First-principles data

Within r2SCAN, AuAgF3 [Pmmn, orthorhombic] is found to have an energy above the ground-state hull of 122 meV/atom, a cohesive energy of 2.85 eV atom⁻¹, a calculated density of 8.06 g/cm³ and a formation enthalpy with spin-orbit coupling of -1.071 eV atom⁻¹. SnCd6O8 [Fm-3m, cubic] was studied in r2SCAN, where its energy above the ground-state hull equals 15 meV/atom, its cohesive energy equals 3.54 eV atom⁻¹, its calculated density equals 7.44 g/cm³ and its formation enthalpy with spin-orbit coupling equals -1.373 eV atom⁻¹. RhLiK2H6 [P-3m1, trigonal] was studied in r2SCAN, where its energy above the ground-state hull equals 0.0 meV/atom, its cohesive energy equals 2.75 eV atom⁻¹ and its calculated density equals 2.33 g/cm³. Mg2SmH7 [P4_12_12, tetragonal] was studied in r2SCAN (remark: 4f levels left out), where its energy above the ground-state hull equals 33 meV/atom and its calculated density equals 3.81 g/cm³. Within r2SCAN, oxovanadium(V) phosphate [C2/c, monoclinic] is found to have an energy above the ground-state hull of 74 meV/atom, a cohesive energy of 5.54 eV atom⁻¹ and a calculated density of 3.43 g/cm³. Within r2SCAN, Mo2Ca2SrBa3O12 [P-4m2, tetragonal] is found to have an energy above the ground-state hull of 18 meV/atom, a cohesive energy of 5.80 eV atom⁻¹ and a calculated density of 5.49 g/cm³. Within r2SCAN, BaMg2As2O8 [R-3, rhombohedral] is found to have an energy above the ground-state hull of 0.0 meV/atom, a cohesive energy of 4.96 eV atom⁻¹ and a calculated density of 4.55 g/cm³. Within r²SCAN+rVV10, roubaultite (Cu2U3O8(CO3)2(OH)2·4H2O) is found to have an energy above the ground-state hull of 4 meV/atom, a cohesive energy of 5.11 eV atom⁻¹, a calculated density of 4.84 g/cm³ and a formation enthalpy with spin-orbit coupling of -1.826 eV atom⁻¹. In experiments on it, the density is 4.71 g/cm³ (roubaultite, calculated from X-ray cell).